Calculated properties

With r2SCAN+U+rVV10, we obtain for Cu8NiV7O32 (Cm) an incompressibility of 75 GPa.
With HSE06, we obtain for monoclinic Ag2CuNiO4 (No. 10) (under biaxial strain of +1% in the (001) plane) a total magnetic moment per atom of 0.37 μB/atom.
Calculations on Y3ScRu4 (P4/mmm) with r2SCAN yield an interband part of Im ε(ω) at a photon energy of 0.5 eV of 33, an interband part of Im ε(ω) at a photon energy of 0.75 eV of 13, an interband part of Im ε(ω) at a photon energy of 1 eV of 6.0, an interband part of Im ε(ω) at a photon energy of 1.25 eV of 8.0, an interband part of Im ε(ω) at a photon energy of 1.5 eV of 8.6 and an interband part of Im ε(ω) at a photon energy of 2 eV of 11.
With r2SCAN+rVV10 with HSE06 band edges, we obtain for a Vac_In center in orthorhombic AsInSe3 (No. 36) (remark: further charges may be stable) a transition level ε(+3/+1) measured from the VBM of 0.08 eV, a transition level ε(+3/+1) measured down from the CBM of 1.14 eV, a transition level ε(+1/−3) measured from the VBM of 0.40 eV and a transition level ε(+1/−3) measured down from the CBM of 0.83 eV.
With HSE06+BSE, we obtain for RbKO (F-43m) a binding energy Eb of the lowest-energy direct exciton of 0.702 eV, an excitation energy of the lowest-lying bright excitonic state of 2.772 eV and a BSE refractive index at 589 nm of 2.136.
Calculations on W(100) (Im-3m) with a Ti3SiC2(0001) (P6_3/mmc) overlayer, coincidence cell 3 with r2SCAN+rVV10 yield an ideal work of separation (W_sep) of 6.24 J/m2, a shortest interfacial contact distance of 2.37 angstrom and a contact potential difference of 0.748 eV.
With HSE06, we obtain for a Tl_La center in a-La40O60 (mean of the individual site values) (remark: this method failed its lab check; a learned potential made the glass) a transition level ε(0/−2) measured from the VBM of 2.11 eV and a transition level ε(0/−2) measured down from the CBM of 2.64 eV.
Calculations on orthorhombic BeEu3O5 (No. 62) with r2SCAN yield a color coordinate L* of 44, a redness (a*) of 0.00, a CIE 1976 b* coordinate of 0.00 and a CIELAB chroma C* of 0.00.
Calculations on rhombohedral F6MgRu (No. 148) with r2SCAN yield an electron effective mass for density of states calculations of 27 mₑ, an effective conduction band density of states (300 K) of 3.4e+21 cm⁻³, an energy separation to the next conduction band of the same spin of 0.00 eV, a valence-band hole effective mass of 46 mₑ, a valence-band density-of-states effective mass of 25 mₑ and a VB effective density of states at 300 K of 3.1e+21 cm⁻³.
With r2SCAN, we obtain for hexagonal Co5Pt (No. 189) an unscreened free-carrier plasma energy ħω_p of 6.07 eV, a lowest bare plasma energy over all polarisations of 5.93 eV, a plasmonic quality factor −ε1/ε2 at 633 nm of 0.31, a solar absorptivity of the opaque material of 31 %, a visible light transmittance of a 10 nm film of 12 % and a width of the hyperbolic region of 0.00 eV.
With PBE0, we obtain for Ga on Zr's site next to Nb on Zr's site in monoclinic ZrO2 (P21/c) (remark: the host may rearrange around Ga_Zr–Nb_Zr(+2); the host may rearrange around Ga_Zr(+1)) a pairing energy for Ga_Zr^{+1} + Nb_Zr^{+1} → (Ga_Zr-Nb_Zr)^{+2} (energy released on pairing) of 0.03 eV.
With r2SCAN + SOC, we obtain for monoclinic C7H8O2S (No. 14) a valence-band spin splitting Δv of 0.00 meV, a valence-band spin-splitting strength αv of 0.00 eV Å, a conduction-band spin splitting of 0.00 meV and a spin-splitting coefficient α for conduction electrons of 0.00 eV Å.
With r2SCAN+rVV10 with HSE06 band edges, we obtain for I41/amd In2S3(001) on I-42m Cu2CdSnS4(001) a valence-band edge of In2S3 above that of Cu2CdSnS4 of -0.90 eV and a conduction-band edge of In2S3 above that of Cu2CdSnS4 of -0.04 eV.
Calculations on monoclinic CuCr2O7·2H2O (No. 14) with r2SCAN+U+rVV10 yield an opposite-spin valence band edge below the VBM of 0.03 eV and an opposite-spin conduction band edge above the CBM of 0.27 eV.
Calculations on Cs2Mg3F8 (C2/m) with r2SCAN yield an Eg (r2SCAN, no SOC) of 6.75 eV.
With r2SCAN, we obtain for monoclinic AuSi31 (No. 8) an E_f of 0.06 eV per atom.